SnSi3Ge4 [R3m] / LDA / cell volume (hexagonal axes) 539.1 Å³ / number of formula units Z 3
CdZn3Se3Te [R3m] / Stillinger-Weber (force field) / conventional cell volume (hexagonal axes) 607.4 Å³ / number of formula units Z 3